Crystal	Space group	Theory	Lattice thermal conductivity along the a axis at 300 K from the Boltzmann transport equation with HSE06 [W m⁻¹ K⁻¹]	b-axis lattice thermal conductivity at 300 K (HSE06, phonon BTE) [W m⁻¹ K⁻¹]	Lattice thermal cond. κ_latt ∥ c (T = 300 K, HSE06, Boltzmann eq.) [W m⁻¹ K⁻¹]	Mean free path above which phonons carry half of the heat at 300 K (Boltzmann transport, HSE06) [nm]	Tr(κ_L)/3 of the isotope-pure crystal at 300 K from the phonon Boltzmann equation with HSE06 [W m⁻¹ K⁻¹]	Relative weight of the four-phonon channel in the scattering of phonons that carry heat, from HSE06-based Boltzmann transport at 300 K [%]
YWN3	C2/c, #15	HSE06	6.76	5.66	10.82	52.1	7.77	4.0
Mg2SnGeN4	Pmn2_1, #31	HSE06	61.08	43.55	55.80	377.4	59.00	2.1
NaGeBO4	I-4, #82	HSE06	10.34	10.34	7.21	30.2	9.36	19.3